First-principles data

Compound & Space group & Case & Theory & Result \\
\hline
AlI$_{2}$Br & C2/m, no. 12 & element: I & r2SCAN+rVV10 with spin-orbit coupling & principal component of the electric field gradient at the iodine nucleus 52.97 10²¹ V/m²; η$_{Q}$(I) 0.03; quadrupole coupling constant (QCC) of iodine-127 881.1 MHz; highest pure quadrupole resonance frequency of iodine-127 264.3 MHz \\
CNI & R3m & - & r2SCAN+rVV10 & principal component of the electric field gradient at the iodine nucleus 150.66 10²¹ V/m²; η$_{Q}$(I) 0.00; highest pure quadrupole resonance frequency of iodine-127 751.9 MHz \\
H$_{3}$ClI$_{2}$ & Cmc2$_{1}$, no. 36 & - & r2SCAN+rVV10 & principal component of the electric field gradient at the iodine nucleus 85.90 10²¹ V/m²; η$_{Q}$(I) 0.23; highest pure quadrupole resonance frequency of iodine-127 424.2 MHz \\